DFT results

According to revTPSS, tetragonal AlZn<sub>2</sub>Cd<sub>4</sub> (No. 139) has a DOS within ~0.2 eV of E<sub>F</sub> of 0.361 states/eV per atom. According to r2SCAN+SOC, hole transport in rhombohedral Al<sub>3</sub>KCs<sub>2</sub>F<sub>12</sub> (No. 166) (remark: The holes are so heavy that they may hop rather than move in bands, which the calculation assumes) has a (S²σ/τ)_max at room temperature of 10 ×10¹⁰ W/(m K² s), a (S²σ/τ)_max at T = 600 K of 9.7 ×10¹⁰ W/(m K² s) and a (S²σ/τ)_max at T = 900 K of 9.5 ×10¹⁰ W/(m K² s). According to r2SCAN meta-GGA, monoclinic ordered CuBSe<sub>1.5</sub>S<sub>0.5</sub> (No. 5) (T = 300 K) has a lattice thermal conductivity κ<sub>L</sub> of an individual 100 nm crystallite along the a axis of 3.2 W/m·K, a lattice thermal conductivity along the b axis within a single 100 nm grain of 3.4 W/m·K and an intragrain lattice thermal conductivity along c for a grain size of 100 nm of 3.2 W/m·K. According to r2SCAN+rVV10, orthorhombic silver metasilicate (001) covered by cubic LaZn (100) (remark: this method failed a lab check: work of separation) has an ideal work of separation of 3.23 J m⁻². At the r2SCAN+rVV10 level, orthorhombic Au<sub>2</sub>BaGeSe<sub>4</sub>(010) surface (No. 23) (terminated by 2 Se over BaAu<sub>2</sub>Ge) shows a specific surface energy of 0.30 J m⁻². According to r2SCAN+rVV10, a disordered solid solution of Al<sub>0.733</sub>V<sub>0.267</sub>Sb (No. 216) has an enthalpy of mixing of 8.3 meV per atom, a solid-solution interaction parameter W of 0.085 eV per shared site, a total spin moment per atom of 0.27 μB/atom, a D<sub>calc</sub> of 4.38 g cm⁻³ and a relative volume deviation from Vegard's law of 0.6 %. According to r2SCAN+rVV10, orthorhombic titanium monosilicide (001) covered by β-DyH<sub>2</sub> (111) has an ideal work of separation of 2.38 J m⁻², a minimum distance across the interface d<sub>min</sub> of 1.89 angstrom and a contact potential across the interface of -1.05 eV. At the r2SCAN+rVV10 level, glassy Ge<sub>23</sub>Se<sub>77</sub> (remark: a learned potential made the glass; this method failed its lab check; its conductivities tend to be low) shows a k<sub>AF</sub> (T = 100 K) of 0.126 W/m·K, a k<sub>AF</sub> (T = 150 K) of 0.134 W/m·K, a k<sub>AF</sub> (T = 200 K) of 0.138 W/m·K, a k<sub>AF</sub> (T = 250 K) of 0.139 W/m·K, a k<sub>AF</sub> (T = 400 K) of 0.142 W/m·K and a k<sub>AF</sub> (T = 500 K) of 0.142 W/m·K. According to HSE06 hybrid DFT, orthorhombic MgCa<sub>3</sub>Te<sub>4</sub>(010) surface (No. 65) (terminated by CaMgTe<sub>2</sub> over Ca<sub>2</sub>Te<sub>2</sub>, from the bulk band edges) has a VBM depth below vacuum of 5.21 eV. According to r2SCAN+rVV10, orthorhombic Au<sub>2</sub>BaSbSe<sub>4</sub> (No. 23) has an absolute value of eQV_zz/h at the antimony nucleus of 25.4 MHz, a highest ν<sub>NQR</sub>(Sb) of 7.15 MHz, an electric field gradient V<sub>zz</sub> at Se of -27.9 ×10²¹ V/m² and an EFG asymmetry parameter η at the Se site of 0.73. At the r2SCAN meta-GGA level, hexagonal ZnNi<sub>3</sub>CaC (No. 191) shows an absolute value of eQV_zz/h at the zinc nucleus of 19.8 MHz, a highest ν<sub>NQR</sub>(Zn) of 5.95 MHz, an electric field gradient V<sub>zz</sub> at C of 0.51 ×10²¹ V/m² and an EFG asymmetry parameter η at the C site of 0.00. According to DFT (PBEsol), orthorhombic AgRbCsSb (No. 40) (biaxially strained by +3% in the (001) plane, cell otherwise fixed) has a lowest zone-centre optic mode frequency (negative when imaginary) of 27.49 cm-1.